DFT results

Compound	Space group	Method	Result
AsCaCr4LiMg4O24Si5	I-4c2	r2SCAN+U	magnetic moment 0.0 μB/atom
SrCaPd2In4	Amm2	DFT (r2SCAN)	wavelength of the dip in R(λ) 580 nm; reflectivity at the bottom of the spectral dip 49 %